Calculated properties

compound  symmetry  functional  result
Nb3Rh  Fm-3m, cubic  vdW-DF-cx  unit-cell volume (16 atoms) 265.4 Å³
VNi  P4/nmm, tetragonal  PBEsol  cell volume V (4 atoms) 46.59 Å³
Sr4Mg4SiGe3  Pm, monoclinic  r²SCAN  volume of the conventional unit cell (12 atoms) 307.8 Å³
BaWO3  Pm-3m  r²SCAN  unit cell volume (5 atoms) 66.60 Å³
WZn3As4  P3m1, trigonal  r2SCAN+rVV10  unit cell volume 157.1 Å³; number of atoms in the cell 8; volume per atom 19.64 Å³
BiSb  R3m  r²SCAN  cell volume V (hexagonal axes) 205.4 Å³; number of formula units Z 3
HfZrB  C2/m, monoclinic  r²SCAN  unit cell volume (12 atoms) 199.7 Å³
C2HgN2O2  Cmce  rev-vdW-DF2  volume of the unit cell (28 atoms) 432.8 Å³
MgHgSe2  R-3m, rhombohedral  LDA  unit cell volume (hexagonal axes) 306.9 Å³; number of atoms in the cell 12; volume per atom 25.58 Å³
V3Re2Al  P4/mmm, tetragonal  PET-OMat-S (machine-learned potential)  volume of the unit cell 84.58 Å³; number of atoms in the cell 6
SrCu2Si2  Fmmm, orthorhombic  PBEsol  cell volume 337.7 Å³; number of formula units Z 4
SrMgZn  P4/nmm  PET-OMAD-S (machine-learned potential)  unit cell volume 163.2 Å³; number of atoms in the cell 6
FeScTa2O8  P2/m, monoclinic  r2SCAN+U  unit-cell volume (Z = 1) 138.1 Å³
perovskite BaSnO3  -  MACE-MPA-0+D3(BJ) (machine-learned potential)  volume of the conventional unit cell (Z = 1) 71.86 Å³; volume per atom 14.37 Å³
NiCu2Zn  P4/mmm, tetragonal  r²SCAN  cell volume V (Z = 1) 46.01 Å³
MnPtO4  P2/m, monoclinic  r2SCAN+U  cell volume V (Z = 1) 60.60 Å³
ZnSe  P4/nmm, tetragonal  rVV10  unit cell volume 92.14 Å³; number of atoms in the cell 4; volume per atom 23.04 Å³
ZnFeO4  P2/c, monoclinic  r²SCAN  volume of the conventional unit cell 117.4 Å³; number of formula units Z 2
MnAlSn  P4/nmm  PET-OMat-S (machine-learned potential)  cell volume 105.0 Å³; number of formula units Z 2
Ru2Rh  P-6m2, hexagonal  r²SCAN  cell volume (Z = 2) 81.38 Å³; volume per atom 13.56 Å³
Mg4CuTl  I422, tetragonal  PET-OMat-S (machine-learned potential)  volume of the conventional unit cell 256.7 Å³; number of atoms in the cell 12
KMnI3  P6_3/mmc, hexagonal  PBE  unit cell volume 397.1 Å³; number of formula units Z 2
Hf3TiO8  Fmm2, orthorhombic  r²SCAN  unit cell volume 522.7 Å³; number of formula units Z 4
Mg2GaIn3O8  R-3m, rhombohedral  PBEsol  conventional cell volume (hexagonal axes) 513.8 Å³; number of formula units Z 3